1. CsBeAuS2 (Cmme): r2SCAN+rVV10 calculated Eg^dir 1.58 eV, calculated energy gap including spin-orbit interaction 1.38 eV
2. MnInGaF6 (P312): r2SCAN+U calculated Eg^dir 3.93 eV
3. Sr2UNpS6 (P21/c): HSE06 calculated Eg^dir 2.02 eV
4. Tl3TmBi2Te6 (C2/m): HSE06 (remark: 4f levels left out) calculated Eg^dir 1.41 eV
5. Magnéli phase Ti9O17: HSE06 calculated Eg^dir 1.30 eV
6. barium metatantalate (P-31m): r2SCANh calculated Eg^dir 5.89 eV, density 7.04 g/cm^3, energy above the lowest-energy combination of other phases 16 meV atom⁻¹; vs measured: BaTa2O6 (hexagonal, P6/mmm): density = 7.65 g/cm³ (experimental density); BaTa2O6 (tetragonal, P4/mbm): band gap = 3.8 eV
7. KPbBiCl6 (P-31c): HSE06 calculated Eg^dir 4.26 eV, calculated energy gap including spin-orbit interaction 3.41 eV, calculated direct gap Eg,dir with spin-orbit coupling included 3.41 eV
8. CaMg2VF8 (Cmmm): HSE06 calculated Eg^dir 3.89 eV